First-principles data

Zn4S2SeTe (space group I-4) was studied in Stillinger-Weber (force field), where its volume of the conventional unit cell equals 364.9 Å³ and its number of formula units Z equals 2.
VMnLiO4 (space group Cmcm) was studied in r2SCAN+U, where its volume of the conventional unit cell (28 atoms) equals 316.4 Å³ and its volume per atom equals 11.30 Å³.
Within HSE06, BaPt2Cu4 (space group I4/mmm) is found to have a volume of the conventional unit cell (Z = 2) of 232.5 Å³.
Within PBEsol, CoSc2SiN4 (space group P-6m2) is found to have a volume of the conventional unit cell of 90.07 Å³ and a number of atoms in the cell of 8.
SrCoFeO4 (space group Cc) was studied in r2SCAN+U, where its volume of the conventional unit cell (28 atoms) equals 409.6 Å³.
Zn2Hg2CdSe5 (space group Imm2) was studied in HSE06, where its volume of the conventional unit cell (20 atoms) equals 534.5 Å³.
Within r2SCAN+rVV10, KAsF6 (space group R-3) is found to have a volume of the conventional unit cell (hexagonal axes) of 316.6 Å³ and a number of formula units Z of 3.
MnCuTlCl6 (space group C2) was studied in r2SCAN+U+rVV10, where its volume of the conventional unit cell equals 472.1 Å³ and its number of formula units Z equals 2.
Mo2MgLa4O12 (space group R-3) was studied in HSE06, where its volume of the conventional unit cell (hexagonal axes, 57 atoms) equals 711.9 Å³.
Within rVV10, vanadium(IV) telluride (space group P-6m2) is found to have a volume of the conventional unit cell of 246.7 Å³ and a number of atoms in the cell of 9.
Within r2SCAN+rVV10, MnC3S (space group C2/m) is found to have a volume of the conventional unit cell of 296.0 Å³ and a number of formula units Z of 4.
Within vdW-DF2, calcium diiodide (space group P-3m1) is found to have a volume of the conventional unit cell of 130.9 Å³ and a number of atoms in the cell of 3.
Within PET-OMAD-S+D3(BJ) (machine-learned potential), GaIn5Se6 (space group Cm) is found to have a volume of the conventional unit cell (Z = 2) of 637.4 Å³ and a volume per atom of 26.56 Å³.
CsCl2 (space group I4/mmm) was studied in AM05, where its volume of the conventional unit cell (12 atoms) equals 495.4 Å³ and its volume per atom equals 41.28 Å³.
Within r2SCAN+U, YCu3CrTc3O12 (space group R-3) is found to have a volume of the conventional unit cell (hexagonal axes) of 624.6 Å³ and a number of atoms in the cell of 60.
Within PBEsol, Ni2Nb (space group Cmcm) is found to have a volume of the conventional unit cell of 153.5 Å³, a number of formula units Z of 4 and a volume per atom of 12.79 Å³.